First-principles data

ScWF₆ in Fm3̄m was studied in HSE (remark: doubtful: the result may have an error that comes from the set-up or the analysis), where its min. optical phonon freq. at Γ (imag. as negative) equals -1504 cm⁻¹. Hf₃Mo₂Pd in P4/mmm was studied in GGA-PBEsol, where its min. optical phonon freq. at Γ (imag. as negative) equals 64.03 cm⁻¹, its phonon-limited in-plane resistivity ρ_ab at 300 K equals 21.52 μΩ cm, its phonon contribution to the c-axis resistivity at 300 K equals 35.06 μΩ cm, its EPC constant λ equals 0.580 and its electronic mean free path ℓ at 300 K equals 4.325 nm. HfW₂C₂ in Immm (cell parameters taken from TiW₂C₂) was studied in SevenNet-l3i5 (machine-learned potential), where its min. optical phonon freq. at Γ (imag. as negative) equals 110.7 cm⁻¹. Ba₂AlO₃Cl in P4/nmm was studied in GGA-PBEsol, where its min. optical phonon freq. at Γ (imag. as negative) equals 41.65 cm⁻¹, its average ε_∞ equals 3.961, its polarization-averaged long-wavelength refractive index equals 1.990 and its birefringence (n_e − n_o) equals -0.012. Within GGA-PBEsol, In₅PBi₂Sb₂ in R3m (cell parameters taken from Ga₅PBi₂Sb₂) is found to have a min. optical phonon freq. at Γ (imag. as negative) of -25.82 cm⁻¹. Within r²SCAN, TiPd₂O₆ in P3̄1m is found to have a min. optical phonon freq. at Γ (imag. as negative) of 198.0 cm⁻¹. Within DFT-LDA, NbAl in Fd3̄m is found to have a min. optical phonon freq. at Γ (imag. as negative) of 193.4 cm⁻¹. CdIn₂SnN₄ in I4̄2m was studied in GGA-PBEsol, where its min. optical phonon freq. at Γ (imag. as negative) equals 106.2 cm⁻¹. Within PET-OMAD-S (machine-learned potential), HfZr₄Ag in P4/mmm is found to have a min. optical phonon freq. at Γ (imag. as negative) of 58.58 cm⁻¹. RbSrCaO₆I in R3 (at p = 10 GPa) was studied in r2SCAN+D4, where its min. optical phonon freq. at Γ (imag. as negative) equals 105.8 cm⁻¹, its average ε_∞ equals 3.179, its polarization-averaged long-wavelength refractive index equals 1.783 and its birefringence (n_e − n_o) equals -0.006. Within GGA-PBEsol, Zn₄AsPN₆ in Cm is found to have a min. optical phonon freq. at Γ (imag. as negative) of 123.7 cm⁻¹. BeCu2SnSeS3 in P1 (at 20 GPa) was studied in r²SCAN, where its min. optical phonon freq. at Γ (imag. as negative) equals 47.91 cm⁻¹. Within MACE-MPA-0 (machine-learned potential), InGeS in P4/nmm (cell parameters taken from YGeS) is found to have a min. optical phonon freq. at Γ (imag. as negative) of -47.97 cm⁻¹. K3VO4 in I-42m (+2% biaxial strain in the (001) plane) was studied in GGA-PBEsol, where its min. optical phonon freq. at Γ (imag. as negative) equals 67.54 cm⁻¹, its average ε_∞ equals 2.610, its polarization-averaged long-wavelength refractive index equals 1.615 and its birefringence (n_e − n_o) equals -0.008. HgZnCdSe3 in Cc (+2% uniaxial strain along [010]) was studied in GGA-PBEsol, where its min. optical phonon freq. at Γ (imag. as negative) equals 27.52 cm⁻¹. Within r²SCAN, Sr₃CuAg₂As₃ in R32 is found to have a min. optical phonon freq. at Γ (imag. as negative) of 69.70 cm⁻¹.